DFT results

[AMSET without the carriers' screening of phonons (r2SCAN's bands fitted to HSE06's, with spin-orbit coupling)] CdMg2Se2Te (Cmc2_1): fraction of hole scattering due to polar phonons in the pure crystal at 900 K = 94 %, AMSET peak σS² along the most favorable axis divided by σS² along the least favorable axis at equal p-type doping and 900 K = 3.1, p-type PF_max (AMSET, best axis, 900 K) = 6.0 μW/(cm K²), hole conductivity σ_p from AMSET (10¹⁹ holes/cm³, 900 K) = 2 S/cm, AMSET-calculated mobility at 900 K for a hole concentration of 10¹⁹ cm⁻³ = 1 cm²/(V s)
[AMSET without the carriers' screening of phonons (r2SCAN's bands fitted to HSE06's, with spin-orbit coupling)] Al2CS (I-42d): fraction of hole scattering due to polar phonons in the pure crystal at 900 K = 90 %, AMSET peak σS² along the most favorable axis divided by σS² along the least favorable axis at equal p-type doping and 900 K = 1.1, p-type PF_max (AMSET, best axis, 900 K) = 29.2 μW/(cm K²), hole conductivity σ_p from AMSET (10¹⁹ holes/cm³, 900 K) = 9 S/cm, AMSET-calculated mobility at 900 K for a hole concentration of 10¹⁹ cm⁻³ = 5 cm²/(V s)
[AMSET without the carriers' screening of phonons (r2SCAN's bands fitted to HSE06's, with spin-orbit coupling)] Ba3(BO3)As (P63/mmc): fraction of hole scattering due to polar phonons in the pure crystal at 900 K = 96 %, AMSET peak σS² along the most favorable axis divided by σS² along the least favorable axis at equal p-type doping and 900 K = 16.0, p-type PF_max (AMSET, best axis, 900 K) = 13.3 μW/(cm K²), hole conductivity σ_p from AMSET (10¹⁹ holes/cm³, 900 K) = 4 S/cm, AMSET-calculated mobility at 900 K for a hole concentration of 10¹⁹ cm⁻³ = 2 cm²/(V s)